Computed values

When Ag2Zn2AlGaTe6 (P1) is calculated with HSE06 hybrid DFT, the unit-cell edge length a is 7.624 Å, the lattice parameter b is 7.626 Å, the lattice parameter c is 7.685 Å, the density is 5.523 g cm⁻³ and the average nearest-neighbor distance is 2.646 Å.

When the Ba-Cu-Ga compound BaCu5Ga7 (No. 44) is calculated with r2SCAN meta-GGA, the real part of the dielectric function at 633 nm is -15 and the imaginary part of the relative permittivity at 633 nm is 32.

We ran r2SCAN+D3(BJ)-ATM on Sr2GaP2O8F2 (P21/c) and found that its volume per atom is 12.7 Å3/atom.

We ran DFT-LDA on LiAuTe (lithium gold telluride) (No. 216) and found that its DOS within ~0.2 eV of EF is 0.063 states/eV per atom, its VRH shear modulus G is 21.14 GPa, its Hill Young's modulus EH is 57.49 GPa, its elastic stiffness constant C11 is 84.78 GPa, its elastic stiffness constant C12 is 60.18 GPa and its elastic stiffness constant C44 is 30.38 GPa.

When the Sc-Ni-Pt compound Sc2NiPt (No. 38) is calculated with r2SCAN meta-GGA, the resistivity–mean free path product along the worst axis is 21.0 ×10⁻¹⁶ Ω m².

We ran r2SCAN+rVV10 on Te3Se (No. 59) and found that its Te 5s electron count per atom (filled states) is 1.9, its occupied Te 5s band center relative to the Fermi level is -11.52 eV, its Te 5p electron count per atom (filled states) is 3.9, its occupied Te 5p band center relative to the Fermi level is -3.42 eV, its Se 4p electron count per atom (filled states) is 4.3 and its occupied Se 4p band center relative to the Fermi level is -3.25 eV.

We ran PET-OMAD-S (machine-learned potential) on YIn3Cu4O8 (yttrium indium copper oxide) (No. 166) and found that its VRH shear modulus G is 33.27 GPa, its Hill Young's modulus EH is 91.86 GPa, its elastic stiffness constant C11 is 169.0 GPa, its elastic stiffness constant C12 is 77.05 GPa, its elastic stiffness constant C13 is 101.8 GPa and its elastic stiffness constant C33 is 314.0 GPa.

When P42/mnm MgH2(100) on Pnma GdGaO3(100) is calculated with r2SCAN+rVV10 with HSE06 band edges (remark: 4f levels left out), the valence band offset Ev(film) − Ev(substrate) is 0.71 eV and the conduction band offset Ec(film) − Ec(substrate) is -0.23 eV.

We ran GGA-PBEsol on BeZnTe2 (beryllium zinc telluride) (No. 160) (remark: doubtful: it relaxed to a cell whose proportions differ from the given one's by over 8%) and found that its average electronic part of the relative permittivity is 8.223, its static refractive index n(0) averaged over directions is 2.868 and its Δn (ne − no) is 0.031.

When Ni6CuB2 (nickel copper boride) (No. 71) is calculated with r2SCAN meta-GGA, the plasma frequency is 3.00 eV, the √⟨v_F²⟩ is 2.57 ×10⁵ m/s, the interconnect figure of merit ρλ is 15.0 ×10⁻¹⁶ Ω m², the minimum unscreened plasma frequency is 2.54 eV, the plasma frequency along the direction where it is highest is 3.49 eV and the resistivity × MFP along the best axis is 11.6 ×10⁻¹⁶ Ω m².

When SrDy2O4 (strontium dysprosium oxide) (No. 62) (for T = 600 K) is calculated with r2SCAN meta-GGA, the median vg (heat carriers, lowest-κ direction) is 2.1 km/s and the median lifetime of phonons carrying heat along the worst-conducting direction is 7.0 ps.

We ran r2SCAN meta-GGA on Ba3MgTaNbO9 (No. 156) (for T = 300 K) and found that its upper cut-off frequency enclosing 50% of the integrated spectral thermal conductivity κ(ω) for 100 nm grains is 82 cm-1 and its upper cut-off frequency enclosing 90% of the integrated spectral thermal conductivity κ(ω) for 100 nm grains is 327 cm-1.

When monolayer ZrSe2 on RuO2(110) is calculated with r2SCAN+rVV10, the work per unit area to rigidly separate the interface is 0.350 J/m2, the interlayer distance is 2.33 Å, the contact work function is 5.47 eV and the vacuum level change (sheet-covered minus bare surface) is 0.0583 eV.

We ran r2SCAN meta-GGA on Ti3C2P (No. 194) and found that its resistivity–mean free path product along the worst axis is 21.7 ×10⁻¹⁶ Ω m².

We ran LAK on ZrTiTaVN2 (No. 25) ((1,1) superlattice) and found that its DOS within ~0.4 eV of EF is 0.463 states/eV per atom.

We ran r2SCAN meta-GGA on CrPN3 (No. 38) and found that its N_3d(EF) of Cr in states/(eV·Cr atom) is 0.54, its N_3p(EF) of P in states/(eV·P atom) is 0.034 and its N_2p(EF) of N in states/(eV·N atom) is 0.16.

When the Y-Cu-Ga compound YCu4Ga (No. 65) is calculated with r2SCAN meta-GGA, the formation energy per atom is -0.32 eV/atom.

When a β-Al0.25Ga1.75O3/β-AlGaO3 heterostructure grown on β-Ga2O3(001) is calculated with a dielectric-dependent hybrid+SOC (remark: this method failed a lab check: barrier for holes), the valence band offset Ev(first layer) − Ev(second layer) is 0.0929 eV.

We ran r2SCAN meta-GGA on Tm3Fe2Ge3 (Cmcm) and found that its mean Bader atomic volume of thulium is 16.3 Å^3, its mean Bader atomic volume of iron is 16.0 Å^3 and its mean Bader atomic volume of germanium is 23.3 Å^3.

We ran AMSET without the carriers' screening of phonons (r2SCAN's bands fitted to HSE06's, with spin-orbit coupling) on Na2PtO2 (sodium platinum oxide) (No. 71) and found that its polar optical phonon (POP) fraction of intrinsic hole scattering at 600 K is 96 %, its ratio of the maximum p-type power factor along the best axis to the worst-axis power factor at the same carrier concentration (AMSET, 600 K) is 37.8, its (S²σ)_max for hole doping along the highest-PF axis (AMSET, T = 600 K) is 15.3 μW/(cm K²), its σ (p = 10¹⁹ cm⁻³, 600 K, AMSET) is 1 S/cm and its hole mobility at p = 10¹⁹ cm⁻³ and 600 K (AMSET) is 1 cm2/V·s.

When Ti2AgAl (P4/mmm) is calculated with r2SCAN meta-GGA, the imaginary dielectric function ε2 (interband only) at 3 eV is 12 and the imaginary dielectric function ε2 (interband only) at 5 eV is 6.2.

We ran r2SCAN meta-GGA on the La-Ag-Ga compound La2AgGa3 (No. 69) and found that its shear modulus G is 34.2 GPa, its Young's modulus is 88.0 GPa, its Poisson coefficient is 0.29, its density is 6.80 g cm⁻³, its bulk modulus B is 65.4 GPa and its universal anisotropy is 0.89.

We ran r2SCAN meta-GGA on TiSiGe (Fdd2) and found that its unit-cell edge length a is 4.912 Å, its lattice parameter b is 8.642 Å, its lattice parameter c is 8.423 Å, its density is 5.521 g cm⁻³, its average nearest-neighbor distance is 2.578 Å and its minimum first-shell coordination distance d_min of Si is 2.576 Å.

We ran r2SCAN+SOC on Sr2C3 (strontium carbide) (No. 43) (remark: The undoped crystal's own electrons and holes change the coefficient by 10 μV/K or more up to 10¹⁸ per cm³ at 900 K, and the second set's often at heavier doping and lower temperature too. Those values hang on the gap, and on giving electrons and holes the same relaxation time. r2SCAN usually makes a gap too narrow. HSE06 gives these bands a gap of 1.70 eV) and found that its undoped electrical conductivity over relaxation time at 900 K is 0.0035 ×10¹⁸ per Ω m s.

We ran r2SCAN meta-GGA on Sr2MgPd3As4 (strontium magnesium palladium arsenide) (No. 115) and found that its optical absorption per unit volume of a small spherical particle in water between 400 and 700 nm is 25 μm²/μm³ and its optical absorption per unit volume of a small spherical particle in water between 700 and 1350 nm is 8.6 μm²/μm³.

We ran r2SCAN+rVV10 on minyulite (KAl2(PO4)2(OH)·4H2O) and found that its root-mean-square displacement of hydrogen atoms along a at 298 K is 0.169 Å, its rms displacement of H along the b axis at 298 K is 0.183 Å, its root mean square atomic displacement (H, ∥ c, 298 K) is 0.153 Å, its root-mean-square displacement of phosphorus atoms along a at 298 K is 0.069 Å, its rms displacement of P along the b axis at 298 K is 0.072 Å and its root mean square atomic displacement (P, ∥ c, 298 K) is 0.069 Å.

We ran r2SCAN meta-GGA on La2AlSn (Amm2) and found that its resistivity–mean free path product along the worst axis is 67.9 ×10⁻¹⁶ Ω m² and its current spin polarisation P is 69 %.

When Al on Mg's site in CaMgSi (Pnma) (in the growth that favours it most) is calculated with r2SCAN with HSE06 band edges, the defect formation energy of the +1 charge state for EF at the valence band edge is 0.01 eV and the defect formation energy of the 0 charge state for EF at the valence band edge is 0.29 eV.

We ran r2SCAN meta-GGA on the Ba-Pt-Zn-Ga compound Ba2Pt4ZnGa3 (No. 115) and found that its bulk modulus B0 is 93 GPa.

When Lu2Rh3Ge (R-3m) is calculated with r2SCAN meta-GGA, the bulk modulus B0 is 159 GPa.

When the Nb-Pd compound NbPd2 (No. 71) (biaxial ε∥ = -2%, (100) plane) is calculated with DFT-LDA, the calculated band-gap energy is 0.00 eV.

We ran r2SCAN+rVV10 on a neutral selenium vacancy defect in ordered Mg0.5Cd0.5Se (No. 122) and found that its change in net magnetic moment per vacancy is 0.00 μB.